LaGaSe2 in Cmcm; DFT-PBEsol; D(E) averaged from about 0.2 eV below to about 0.2 eV above E_F 0.146 states/eV per atom
TiZn₃ in P6₃/mmc, hexagonal, on the lattice of ZrZn3; rMS-RPBEl; D(E) averaged from about 0.2 eV below to about 0.2 eV above E_F 0.574 states/eV per atom
NbRh₂ in Cmmm, orthorhombic; DFT (r2SCAN); D(E) averaged from about 0.2 eV below to about 0.2 eV above E_F 0.599 states/eV per atom
Hf₃V₂C₄N in R3m, rhombohedral; DFT (r2SCAN); D(E) averaged from about 0.2 eV below to about 0.2 eV above E_F 0.287 states/eV per atom
Y₂Co₅Sb₂ in P4/mmm, tetragonal; MS-PBEl; D(E) averaged from about 0.2 eV below to about 0.2 eV above E_F 0.489 states/eV per atom; near-E_F spin polarization -13.52 %; maximum local spin moment 1.781 μ_B
SrCaLa₂Pt in P4/mmm, tetragonal; DFT-PBEsol; D(E) averaged from about 0.2 eV below to about 0.2 eV above E_F 1.092 states/eV per atom; isotropic shear modulus μ (Hill approximation) 16.52 GPa; Hill-averaged Young's modulus 43.33 GPa; elastic stiffness c11 77.04 GPa; elastic stiffness c12 32.46 GPa; elastic stiffness c13 18.57 GPa
D019 Ti3Sn in P63/mmc; TASK (remark: doubtful: the average over energy may be far from the value at the Fermi level itself, and can even change the other way); D(E) averaged from about 0.2 eV below to about 0.2 eV above E_F 0.950 states/eV per atom
α-NiS in P63/mmc, -2.25% biaxial strain in the (0001) plane, other dimensions held; DFT (LDA); D(E) averaged from about 0.2 eV below to about 0.2 eV above E_F 0.571 states/eV per atom; ΔE vs. the undeformed cell 16.31 meV atom⁻¹; average in-plane normal stress (+ tensile, − compressive) -10.07 GPa
CeGa in R3̄m, rhombohedral; DFT-PBEsol (remark: doubtful); D(E) averaged from about 0.2 eV below to about 0.2 eV above E_F 1.443 states/eV per atom; structural energy difference relative to the Cmcm form 127.0 meV atom⁻¹
Sc₂NbB₆ in P6/mmm, hexagonal; hybrid DFT (HSE06); D(E) averaged from about 0.2 eV below to about 0.2 eV above E_F 0.135 states/eV per atom
LiIrBi₂O₆ in R3, rhombohedral, -3.6% biaxial strain in the (11-20) plane, other dimensions held; optB86b-vdW; D(E) averaged from about 0.2 eV below to about 0.2 eV above E_F 0.491 states/eV per atom
MnNi3S4 in P-43m, -0.75% biaxial strain in the (110) plane; hybrid DFT (HSE06); D(E) averaged from about 0.2 eV below to about 0.2 eV above E_F 0.322 states/eV per atom; ΔE vs. the undeformed cell 0.713 meV atom⁻¹; average in-plane normal stress (+ tensile, − compressive) -0.931 GPa